Calculated properties

Q: What does PET-OMat-S (machine-learned potential) give for CsS$_{2}$V in No. 15 (at the lattice parameters of CsVSe$_{2}$) (remark: without LO-TO splitting)?
A: The ω$_{max}$(Γ) is 424 cm-1.

Q: What does r²SCAN+rVV10 give for ZrBi2 in C2/m?
A: The enthalpy of formation is -0.35 eV per atom.